Calculated properties

According to DFT (r2SCAN), Sc2FePt9 (P4/mmm) has a magnetic moment of 5.13 μB per formula unit.

At the DFT (r2SCAN) level, Ca₃Zn₂P₄ (C2/m) shows a magnetic moment of 0.00 μB per formula unit.

According to DFT (r2SCAN), ZnBeS2 (R3m) has a total spin moment per formula unit of 0.00 μB.

According to DFT (r2SCAN), Cu₃SiO₃ (P1) has a total magnetic moment of 0.01 μB per formula unit.

At the DFT-PBEsol level, WAl₄Si₂ (Cmcm) shows a total spin moment of 0.00 μB per formula unit.

According to DFT (r2SCAN), Y₁₁Ta₄TcO₂₈ (P1) (remark: the magnetic order is undecided) has a total magnetic moment per formula unit of 4.00 μB.

According to DFT (r2SCAN), La₃SbN₂ (P3̄m1) has a net magnetic moment of 0.00 μB/formula unit.

At the r²SCAN+U level, Co2Ti3V(PO4)6 (R3) (remark: the magnetic order is undecided) shows a total magnetic moment of 3.00 μB per formula unit.

At the r²SCAN+U level, Ni₂ScNbO₆ (P2₁) shows a net moment per formula unit of 0.00 μB.

According to hybrid DFT (HSE06), Cu₂InAlTe₄ (I4̄) has a magnetic moment of 0.00 μB/formula unit.

According to DFT-PBE, Fe₁₃Mn₃ (P4/mmm) (remark: another spin order may be lower) has a total spin moment of 29.77 μB/formula unit.

According to r²SCAN+rVV10, AgAlI₄ (I4₁/a) has a net magnetic moment per f.u. of 0.00 μB.

At the DFT (r2SCAN) level, FeRh₃C (Pm3̄m) shows a total magnetic moment of 0.00 μB per formula unit.

According to DFT-PBE, Fe₂CoPd (P4/mmm) (remark: another spin order may be lower) has a magnetic moment of 7.76 μB per formula unit.

According to DFT (r2SCAN), HfTi₂VCN₃ (P4/mmm) has a total spin moment of 0.00 μB/formula unit.

At the r²SCAN+rVV10 level, C₁₅H₁₉CuN₃O₂ (P1̄) shows a magnetic moment per formula unit of 0.00 μB.